Simulation summary

formula; space group; theory; result
monoclinic CuNi; Cm, #8; DFT-r2SCAN; "energy above hull 65 meV/atom; cohesive energy 4.21 eV/atom; states at Fermi level 0.80 per eV per atom; unenhanced Sommerfeld coefficient 3.76 mJ/(mol K²); density 9.28 g/cm³"
cubic Sr4As3; I-43d, #220; r²SCAN+rVV10; "energy above hull 44 meV/atom; cohesive energy 3.74 eV/atom; states at Fermi level 0.89 per eV per atom; unenhanced Sommerfeld coefficient 14.63 mJ/(mol K²); density 4.58 g/cm³"
monoclinic ZnRu2La6; C2/m, #12; DFT-r2SCAN; "energy above hull 56 meV/atom; cohesive energy 4.43 eV/atom; states at Fermi level 0.88 per eV per atom; unenhanced Sommerfeld coefficient 18.72 mJ/(mol K²); density 7.23 g/cm³"
orthorhombic Pd3RhY4; Pmm2, #25; DFT-r2SCAN; "energy above hull 11 meV/atom; cohesive energy 5.18 eV/atom; states at Fermi level 0.64 per eV per atom; unenhanced Sommerfeld coefficient 12.16 mJ/(mol K²); density 7.35 g/cm³"
PdAg2; C2/m; DFT-r2SCAN; "energy above hull 7 meV/atom; cohesive energy 3.35 eV/atom; states at Fermi level 0.29 per eV per atom; unenhanced Sommerfeld coefficient 2.04 mJ/(mol K²); density 10.89 g/cm³"
hexagonal SnAgGd; P6_3mc, #186; DFT-r2SCAN; "energy above hull 0.0 meV/atom; cohesive energy 4.02 eV/atom; states at Fermi level 0.12 per eV per atom; unenhanced Sommerfeld coefficient 0.81 mJ/(mol K²); density 8.78 g/cm³; formation energy with spin-orbit coupling -0.639 eV/atom"
trigonal Ce2AsBr2; P-3m1, #164; r²SCAN+rVV10; "energy above hull 0.0 meV/atom; cohesive energy 4.88 eV/atom; states at Fermi level 0.42 per eV per atom; unenhanced Sommerfeld coefficient 5.00 mJ/(mol K²); density 5.45 g/cm³"
tetragonal VHf2B2; P4/mbm, #127; DFT-r2SCAN; "energy above hull 15 meV/atom; cohesive energy 6.63 eV/atom; states at Fermi level 0.32 per eV per atom; unenhanced Sommerfeld coefficient 3.80 mJ/(mol K²); density 10.78 g/cm³; formation energy with spin-orbit coupling -0.680 eV/atom"
orthorhombic IrTa3N; Cmcm, #63; DFT-r2SCAN; "energy above hull 57 meV/atom; cohesive energy 7.99 eV/atom; states at Fermi level 0.62 per eV per atom; unenhanced Sommerfeld coefficient 7.30 mJ/(mol K²); density 17.12 g/cm³; formation energy with spin-orbit coupling -0.845 eV/atom"
tetragonal PdMgSc2; P4/mmm, #123; DFT-r2SCAN; "energy above hull 82 meV/atom; cohesive energy 3.89 eV/atom; states at Fermi level 0.73 per eV per atom; unenhanced Sommerfeld coefficient 6.92 mJ/(mol K²); density 4.63 g/cm³"
tetragonal ZnScLa2O; P4/mmm, #123; DFT-r2SCAN; "energy above hull 84 meV/atom; cohesive energy 4.60 eV/atom; states at Fermi level 0.82 per eV per atom; unenhanced Sommerfeld coefficient 9.70 mJ/(mol K²); density 5.88 g/cm³"
monoclinic Al2Au5Ag2; C2/m, #12; DFT-r2SCAN; "energy above hull 32 meV/atom; cohesive energy 3.55 eV/atom; states at Fermi level 0.28 per eV per atom; unenhanced Sommerfeld coefficient 5.85 mJ/(mol K²); density 13.39 g/cm³; formation energy with spin-orbit coupling -0.218 eV/atom"